DFT results

| Compound | Symmetry | Functional | Remark | Result |
|---|---|---|---|---|
| GeS₂ | Pmc2₁, #26 | r2SCAN+rVV10 | - | volume of the unit cell 138.1 Å³; number of formula units Z 2 |
| SrPtZnGa | R3m | GGA-PBEsol | - | cell volume (hexagonal axes, Z = 3) 265.7 Å³ |
| Sr3Mg2Cu2As4 | P-3m1 | vdW-DF3-opt1 | - | cell volume (11 atoms) 252.3 Å³ |
| Eu4Mg4Fe3H22 | P-43m | r²SCAN | - | cell volume (Z = 1) 309.9 Å³; volume per atom 9.390 Å³ |
| Hf-Co-Bi compound Hf₆CoBi₂ | P-62m, #189 | r2SCAN+rVV10 | - | conventional cell volume (9 atoms) 188.8 Å³ |
| Ti₂ON₂ | Ibca, #73 | r2SCANh | - | unit cell volume (Z = 16) 828.8 Å³; volume per atom 10.36 Å³ |
| In(OH)3 | R-3 | BEEF-vdW | - | unit cell volume (hexagonal axes, Z = 12) 814.0 Å³; volume per atom 9.690 Å³ |
| Lu₄As₃P | Pm-3m, #221 | GGA-PBE | doubtful | unit-cell volume 181.1 Å³; number of formula units Z 1 |
| Sc₆Bi₂SbS₃ | C2/m, #12 | AM05 | - | cell volume V 505.9 Å³; number of formula units Z 2 |
| Hf-Nb-Ru-Zn compound Hf₃NbRu₂Zn₂ | I4mm, #107 | GGA-PBEsol | - | volume of the conventional unit cell (16 atoms) 265.9 Å³ |
| ZrCuSiAs | P4/nmm, #129 | PET-OMat-S (machine-learned potential) | - | unit cell volume (8 atoms) 130.3 Å³; volume per atom 16.29 Å³ |
| Ag-Sn compound Ag₅Sn | R32, #155 | r2SCAN+SOC | - | conventional cell volume (hexagonal axes, Z = 3) 327.7 Å³; volume per atom 18.21 Å³ |
| zirconium vanadium copper nitride (ZrV₂CuN) | P4/mmm, #123 | GGA-PBEsol | - | unit cell volume 65.75 Å³; number of formula units Z 1; volume per atom 13.15 Å³ |
| titanite-type CaGe2O5 | C2/c | MACE-MPA-0 (machine-learned potential) | - | conventional cell volume (32 atoms) 380.6 Å³ |
| Na₂In₂GeS₆ | Cc, #9 | r²SCAN | - | unit-cell volume (44 atoms) 1137 Å³ |
| Be-Hg compound BeHg₂ | Amm2, #38 | PET-MAD-S 1.6 (machine-learned potential) | - | cell volume V 253.2 Å³; number of atoms in the cell 12 |